Within HSE06, CoInLa3S7 (P63, No. 173) (non-spin-polarized) (remark: doubtful: it includes the strain energy of another functional's geometry) is found to have a ΔE vs. the FM-initialized calculation of 816.3 meV per Co atom.

Within PBEsol+SOC, Co3N (P6322) (spins alternating (0001) planes) (remark: doubtful: it includes the strain energy of another functional's geometry) is found to have a ΔE vs. the FM-initialized calculation of 31.10 meV per Co atom.